First-principles data

trigonal BeB2N2 (P3m1, trigonal) was studied in DFT (r2SCAN), where its unit cell volume equals 32.35 Å³, its number of formula units Z equals 1 and its volume per atom equals 6.470 Å³.